Computed values

Crystal & Space group & Case & Method & Phonon frequency ω of the strongest Raman-active mode with 120 < ω < 400 cm⁻¹ [cm-1] & Highest zone-centre vibrational wavenumber excluding the longitudinal-optical (LO) shift [cm-1] \\
\hline
P2H & C2/m & window: 120 400 & optB88-vdW & 398 & 2243 \\